{"compound": "trigonal indium selenoiodide (InSeI)", "space_group": "P3m1", "method": "r2SCAN+rVV10", "conduction-band effective mass [mₑ]": 0.45}